Computed values

r²SCAN gives IrCoS₄ (No. 14) a distance to the convex hull of 20 meV/atom, a cohesive energy of 4.41 eV per atom, a DOS at the Fermi level of 0.10 per eV per atom, a bare electronic specific heat coefficient γ of 1.44 mJ/(mol K²), a volumetric mass density of 7.02 g/cm^3 and a formation energy per atom including spin-orbit coupling of -0.466 eV per atom.

r²SCAN predicts that Rh₇Er₄Ge₆ (No. 229) has a distance to the convex hull of 0.0 meV/atom, a DOS at the Fermi level of 0.48 per eV per atom, a bare electronic specific heat coefficient γ of 19.4 mJ/(mol K²) and a volumetric mass density of 10.61 g/cm^3.